DFT results

| formula | symmetry | method | remark | energy relative to the composition-weighted average of HfTaSi and HfWSi in their P4/nmm forms [meV per atom] |
|---|---|---|---|---|
| Hf4Si4TaW3 | I-42m, No. 121 | r2SCAN | doubtful: the cell and its end members may not have kept one structure | -16.59 |